Compound, Space group, Theory, Total magnetic moment [μB per formula unit]
FeCo6Si3, P21/m, r²SCAN, 10.05
In4PdRu3, Im-3m, r2SCAN+rVV10, 0.00
CrNaCs2F6, Fm-3m, DFT-LDA, 3.0
Hf3ScMnN5, Cm, r²SCAN, 0.00